Computed values

| compound | symmetry | system | method | net magnetization [μB/atom] | experiment |
|---|---|---|---|---|---|
| orthorhombic K₂Pt₃Te₄ | Fmmm, No. 69 | - | r2SCAN+rVV10 | 0.00 | - |
| Ca3PuBr8 | R-3m | - | r2SCAN+rVV10 | 0.50 | - |
| NaFe4In5Mo6O32 | P1 | - | r2SCAN+U | 0.00 | - |
| C10H10Cl6N2Os | Ibam | - | r2SCAN+rVV10 | 0.00 | - |
| trigonal Ba₃Cr₂NbO₉ | P-3m1, No. 164 | - | r2SCAN+U | 0.00 | - |
| trigonal CsScCuF₆ | P312, No. 149 | - | DFT-PBEsol | 0.11 | - |
| monoclinic Zn₉In₁₄Te₆Se₂₄ | C2, No. 5 | - | r2SCAN+rVV10 | 0.00 | - |
| monoclinic B₂SF₄ | C2, No. 5 | - | r2SCAN+rVV10 | 0.00 | - |
| Mn4N | Pm-3m | +3% biaxial strain in the (110) plane, other dimensions held | DFT (r2SCAN) | 2.90 | unstrained Mn4N (Pm-3m): saturation moment per atom 0.24 μB (net moment per unit cell of Mn4N) |
| orthorhombic Sb₃Te | Cmcm, No. 63 | - | r2SCAN+rVV10 | 0.00 | - |
| tetragonal V₂Be | I4/mcm, No. 140 | - | DFT (r2SCAN) | 0.00 | - |
| monoclinic Tl₂PbNp₃O₁₂ | C2/m, No. 12 | - | r2SCAN+U | 0.06 | - |
| rhombohedral Sc₈Ti₇N₁₄ | R-3m, No. 166 | - | DFT (r2SCAN) | 0.00 | - |
| Laves phase Ti₂Ni₃Si | - | - | DFT-PBEsol | 0.00 | - |
| orthorhombic dicalcium ruthenate | Cmce, No. 64 | at 8 GPa | hybrid DFT (HSE06) | 0.29 | - |
| La6C2N | C2/m | - | r2SCAN+rVV10 | 0.08 | - |